Computed values

Crystal & Symmetry & Theory & Total magnetic moment per formula unit [μB] \\
\hline
Sr3SbBO3 & #194 & r²SCAN & 0.00 \\